{"formula": "intermetallic PtAl3", "sg": "R-3m", "xc": "r²SCAN", "volume of the conventional unit cell (hexagonal axes, Z = 3) [Å³]": 186.8, "volume per atom [Å³]": 15.57}
{"formula": "Ni8Al4Bi3Sb (nickel aluminum bismuth antimonide)", "sg": "Cm", "xc": "PET-OMat-S (machine-learned potential)", "volume of the conventional unit cell [Å³]": 499.9, "number of atoms in the cell": 32}
{"formula": "LaTi2AlC", "sg": "P4/mmm", "xc": "HSE06", "volume of the conventional unit cell [Å³]": 93.69, "number of formula units Z": 1, "volume per atom [Å³]": 18.74}
{"formula": "In5P4Sb", "sg": "Imm2", "xc": "r²SCAN", "volume of the conventional unit cell [Å³]": 548.1, "number of atoms in the cell": 20}
{"formula": "K4NaCuO2S", "sg": "P4/mmm", "xc": "r²SCAN+rVV10", "volume of the conventional unit cell (9 atoms) [Å³]": 222.4}
{"formula": "intermetallic CoCu", "sg": "P-3m1", "xc": "PBEsol", "volume of the conventional unit cell [Å³]": 131.3, "number of atoms in the cell": 12}
{"formula": "SrNi2Si (strontium nickel silicide)", "sg": "Pmmn", "xc": "r²SCAN+rVV10", "volume of the conventional unit cell [Å³]": 145.0, "number of formula units Z": 2}
{"formula": "C9H9NO4", "sg": "P-1", "xc": "r²SCAN+rVV10", "volume of the conventional unit cell [Å³]": 417.7, "number of atoms in the cell": 46}
{"formula": "LaMn2O6 (lanthanum manganese oxide)", "sg": "P-31m", "xc": "r²SCAN", "volume of the conventional unit cell [Å³]": 108.9, "number of atoms in the cell": 9, "volume per atom [Å³]": 12.10}
{"formula": "HgSnS2 (mercury tin sulfide)", "sg": "P-6m2", "xc": "rev-vdW-DF2", "volume of the conventional unit cell (8 atoms) [Å³]": 244.0}
{"formula": "In3P2Sb", "sg": "I-4m2", "xc": "PBEsol", "volume of the conventional unit cell [Å³]": 339.0, "number of atoms in the cell": 12, "volume per atom [Å³]": 28.25}
{"formula": "RaLaGaTiO6", "sg": "R3", "xc": "r²SCANh", "volume of the conventional unit cell (hexagonal axes, Z = 3) [Å³]": 374.4}